Calculated properties

Q: What does r²SCAN+U give for Fe2Ba3O7 (Ccce)?
A: The net spin moment is 0.67 μB/atom.

Task: estimate the PBE result for NiTaSi (Pnma).
Answer: net spin moment 0.00 μB/atom

Task: estimate the r²SCAN+rVV10 result for Cd2SrSbP (P2_1/m).
Answer: net spin moment 0.00 μB/atom

Q: What does r²SCAN give for BiAuCa (F-43m)?
A: The net spin moment is 0.00 μB/atom.